{"formula": "LaMn2C3", "sg": "Cmcm, No. 63", "xc": "r²SCAN", "EFG tensor eigenvalue Vzz for La [×10²¹ V/m²]": 6.59, "quadrupole asymmetry parameter for lanthanum": 0.97, "magnitude of the La quadrupole coupling constant [MHz]": 32.8, "highest ν_NQR(La) [MHz]": 6.32, "EFG tensor eigenvalue Vzz for Mn [×10²¹ V/m²]": 8.37, "quadrupole asymmetry parameter for manganese": 0.05}
{"formula": "V2InC", "sg": "P63/mmc", "xc": "r²SCAN", "mean density of states in a window of roughly ±0.4 eV centred on EF [states/eV per atom]": 0.665}
{"formula": "SrCuBi", "sg": "P63/mmc, No. 194", "xc": "r²SCAN+rVV10", "298 K rms displacement ⟨u_c²⟩^(1/2) of strontium atoms [Å]": 0.103, "root-mean-square displacement of strontium perpendicular to the c axis at 298 K [Å]": 0.106, "298 K rms displacement ⟨u_c²⟩^(1/2) of copper atoms [Å]": 0.149, "root-mean-square displacement of copper perpendicular to the c axis at 298 K [Å]": 0.103, "298 K rms displacement ⟨u_c²⟩^(1/2) of bismuth atoms [Å]": 0.116, "root-mean-square displacement of bismuth perpendicular to the c axis at 298 K [Å]": 0.086}
{"formula": "CdZn2O3", "sg": "Cc", "xc": "r²SCAN+rVV10", "calculated band gap [eV]": 0.5}
{"formula": "Hg3(BO3)2", "sg": "R-3c, No. 167", "xc": "r²SCAN+rVV10", "quadrupole asymmetry parameter for boron": 0.00, "EFG tensor eigenvalue Vzz for O [×10²¹ V/m²]": 8.62, "quadrupole asymmetry parameter for oxygen": 0.51}
{"formula": "TaNi", "sg": "Pnma, No. 62", "xc": "BEEF-vdW", "average volume per atom [A^3/atom]": 15}
{"formula": "LaMg3Pd2", "sg": "P6/mmm, No. 191", "xc": "r²SCAN", "EFG tensor eigenvalue Vzz for La [×10²¹ V/m²]": 12.4, "quadrupole asymmetry parameter for lanthanum": 0.00, "magnitude of the La quadrupole coupling constant [MHz]": 61.9, "highest ν_NQR(La) [MHz]": 13.3, "EFG tensor eigenvalue Vzz for Mg [×10²¹ V/m²]": 1.72, "quadrupole asymmetry parameter for magnesium": 0.30}
{"formula": "Ag2Ga3Al4", "sg": "C2/m, No. 12", "xc": "r²SCAN", "mean atoms-in-molecules (AIM) charge on Ag [e]": -0.57, "mean atoms-in-molecules (AIM) charge on Ga [e]": -0.34, "mean atoms-in-molecules (AIM) charge on Al [e]": 0.54}